Calculated properties

- Al$_{2}$GeSe$_{4}$ (space group R$\bar{3}$m): derived from HSE06+D3, and from the study of doping limits (r2SCAN+rVV10, against HSE06's band edges) doping-limit window width -0.03 eV